First-principles data

Formula, Symmetry, Method, High-frequency dielectric constant ε∞ (r2SCAN), experiment
AlCsS₂, "P-43m, #215", r²SCAN, 2.85, -
RhCoMgO₄, "Imma, #74", r²SCAN, 6.14, -
GaNaCs₂As₂, "Ibam, #72", r²SCAN, 6.62, -
SnAs2S, Pmn21, r²SCAN, 14.41, -
rock-salt AgCl, Fm-3m, r²SCAN, 4.52, electronic permittivity = 4.04 (square of refractive index)
AuRb₃C₄, "R-3m, #166", r²SCAN, 2.91, -
Tl2SeO3, Cm, r²SCAN, 4.61, -
LiZnP, F-43m, r²SCAN, 8.74, -
HfSrO₃, "Pnma, #62", r²SCAN, 4.08, -
NbCuTl₂S₄, "Fddd, #70", r²SCAN, 6.76, -
BeCl₂, "I-43m, #217", r²SCAN, 2.34, -
Na₆OTe₂, "P-3m1, #164", r²SCAN, 4.33, -
ZnTl₂Br₄, "P4₂/nnm, #134", r²SCAN, 4.42, -
defect chalcopyrite Al₂CdSe₄, "I-4, #82", r²SCAN, 5.53, -
IrSbS, Pmn21, r²SCAN, 14.04, -
TiGa₂ZnN₄, "P-42m, #111", r²SCAN, 6.34, -